DFT results

| formula | space group | case | theory | energy separation between spin-up and spin-down conduction band minima from single-shot GW on r2SCAN with SOC [eV] | E(lowest empty d) − E_CBM (G₀W₀/r²SCAN + SOC) [eV] |
|---|---|---|---|---|---|
| Ca2V3O8 | #12 | start: r²SCAN | spin-polarised G0W0@r2SCAN (with r2SCAN+U's spin-orbit coupling added) | 0.57 | 0.00 |